First-principles data

Compound; Symmetry; Functional; Remark; Result
Au2ZnSiO4; I-4; r2SCAN; -; frequency of the lowest Γ-point optical mode (negative values denote imaginary frequencies) -117.0 1/cm
YPtAuAg; F222; PBEsol; -; "density of states N(E) averaged over approximately E_F ± 0.4 eV 0.383 states/eV per atom; highest Γ-point phonon frequency of the simulation cell 207.4 1/cm"
Eu2MoO4(AsO4); I-4; r2SCAN; -; total magnetic moment per atom 1.08 μB/atom
amorphous Sb10Ge7Te70S13; -; r2SCAN with HSE06's shift; a learned potential made the glass; n at 1550 nm 4.420